DFT results

Within r²SCAN+U+rVV10, triclinic LiV6OF23 (P1, triclinic) is found to have a cell volume V (Z = 1) of 376.0 Å³.